Calculated properties

With CHGNet 0.3.0 (machine-learned potential), we obtain for RuFeO3 in #161 (remark: doubtful: it relaxed to a cell whose proportions differ from the given one's by over 8%) a bulk modulus of 150 GPa.
Calculations on SrPt2O6 in #162 with r²SCAN yield a bulk modulus of 101 GPa.
With PET-OMat-S (machine-learned potential), we obtain for Sc6Ru3Rh2 in #71 a bulk modulus of 114 GPa.
With r²SCAN, we obtain for BaSr2Ti2O7 in #139 a bulk modulus of 150 GPa.